DFT results

Formula, Space group, Method, Remark, Result
NpI₂Cl₅, "P1̄, no. 2", r2SCAN+rVV10, -, energy above hull 65 meV/atom; cohesive energy 3.16 eV/atom; density 4.13 g/cm³; formation energy with spin-orbit coupling -1.373 eV/atom
Rb5SbO4F2, Amm2, r2SCAN, -, energy above hull 19 meV/atom; cohesive energy 3.68 eV/atom; density 3.93 g/cm³; formation energy with spin-orbit coupling -2.065 eV/atom
CsK₂IrO₄, "I4/mmm, no. 139", r2SCAN, -, energy above hull 55 meV/atom; cohesive energy 3.94 eV/atom; density 4.90 g/cm³; formation energy with spin-orbit coupling -1.331 eV/atom
La₂O₂Se, "P3̄m1, no. 164", r2SCAN, -, energy above hull 0.0 meV/atom; cohesive energy 6.61 eV/atom; density 6.20 g/cm³
KTlBe2F8, C2/m, r2SCAN, -, energy above hull 47 meV/atom; cohesive energy 4.39 eV/atom; density 3.91 g/cm³; formation energy with spin-orbit coupling -2.912 eV/atom
RaTiF6, R-3m, r2SCAN, -, energy above hull 0.0 meV/atom; cohesive energy 5.38 eV/atom; density 5.33 g/cm³; formation energy with spin-orbit coupling -3.951 eV/atom
C₇H₄S₃, "C2/c, no. 15", r2SCAN+rVV10, -, energy above hull 172 meV/atom; cohesive energy 5.10 eV/atom; density 1.71 g/cm³
K2Os3WO12, Cm, r2SCAN, -, energy above hull 27 meV/atom; cohesive energy 5.37 eV/atom; density 6.44 g/cm³; formation energy with spin-orbit coupling -1.586 eV/atom
Rb₂GeCl₂F₄, "C2/m, no. 12", r2SCAN, -, energy above hull 54 meV/atom; cohesive energy 3.77 eV/atom; density 3.49 g/cm³
K₅OBr₂Cl, "Immm, no. 71", r2SCAN+rVV10, -, energy above hull 44 meV/atom; cohesive energy 3.06 eV/atom; density 2.42 g/cm³
CeNiBeSi₂, "I4̄m2, no. 119", r2SCAN, -, energy above hull 18 meV/atom; cohesive energy 5.02 eV/atom; density 5.75 g/cm³
CrTaMoO₆, "C2/c, no. 15", r2SCAN+U, -, energy above hull 68 meV/atom; density 7.15 g/cm³; formation energy with spin-orbit coupling -2.531 eV/atom
BaCeI2Br2, C2/c, r2SCAN+U, "One compound that might be among its lowest competing phases, Ba9Ce6Br34 (structure by analogy, space group I4/m, with 49 atoms in its primitive cell), went uncalculated, so the energy above the hull may be too low", energy above hull 2 meV/atom
SrBi₂B₄O₁₀, "P1̄, no. 2", r2SCAN, -, energy above hull 0.0 meV/atom; cohesive energy 5.89 eV/atom; density 5.61 g/cm³; formation energy with spin-orbit coupling -2.330 eV/atom
Ag₂Co₃(P₂O₇)₂, "P1̄, no. 2", r2SCAN+U, -, energy above hull 0.0 meV/atom; density 4.67 g/cm³
Rb2SrI3Br, Immm, r2SCAN+rVV10, -, energy above hull 77 meV/atom; cohesive energy 3.20 eV/atom; density 3.51 g/cm³; formation energy with spin-orbit coupling -1.836 eV/atom
RbKCo2Br6, C2/c, r2SCAN+U+rVV10, -, energy above hull 47 meV/atom; density 3.56 g/cm³
Ce2SeCl2F2, R-3m, r2SCAN+rVV10, -, energy above hull 20 meV/atom; cohesive energy 5.53 eV/atom; density 5.04 g/cm³
BaVO3, C2221, r2SCAN+U, -, energy above hull 42 meV/atom; density 6.08 g/cm³
CaLaMnCrO₆, "Pc, no. 7", r2SCAN+U, -, energy above hull 0.0 meV/atom; density 5.73 g/cm³
C₁₄H₂₂I₂N₂O₄PtS₂, "P1̄, no. 2", r2SCAN+rVV10, -, energy above hull 223 meV/atom; cohesive energy 4.41 eV/atom; density 2.50 g/cm³; formation energy with spin-orbit coupling -0.244 eV/atom
TlMoO2(PO4), Fddd, r2SCAN, -, energy above hull 0.0 meV/atom; cohesive energy 5.20 eV/atom; density 5.25 g/cm³; formation energy with spin-orbit coupling -2.046 eV/atom
(NH₄)₂Fe₃(P₂O₇)₂·2H₂O, "P2₁/c, no. 14", r2SCAN+U+rVV10, -, energy above hull 0.0 meV/atom; density 2.81 g/cm³
Ho₃SbO₃, "C2/m, no. 12", r2SCAN, 4f levels left out, energy above hull 37 meV/atom; density 8.72 g/cm³; formation energy with spin-orbit coupling -3.161 eV/atom